In experiments on ZnO (wurtzite, P63mc), the electron mass is 0.28 m_e (isotropic). According to DFT-LDA, zinc blende ZnO has a mean electron mass of 0.12 m_e.

According to GGA-PBEsol, calcite-type ScBO3 (R-3c) (at 1.5 GPa) has a mean electron mass of 1.40 m_e.

Experiment gives unstrained KTaO3 (perovskite, Pm-3m) an electron mass of 0.69 m_e. At the RPBE level, KTaO3 (Pm-3m) (-3.6% (001) biaxial strain) shows a mean electron mass of 0.39 m_e.

At the GGA-PBEsol level, Rb4ClF3 (Pm-3m) shows a mean electron mass of 0.47 m_e.

According to GGA-PBEsol, InAlN2 (R-3m) (remark: doubtful) has a mean electron mass of 0.19 m_e.

According to revPBE, Ga6P3Sb2As (C2) has a mean electron mass of 0.04 m_e.

According to optB88-vdW, ordered Ga0.5Al0.5P (P-4m2) has a mean electron mass of 0.19 m_e.

According to WC, BaPb3Se4 (Pm-3m) has a mean electron mass of 0.12 m_e.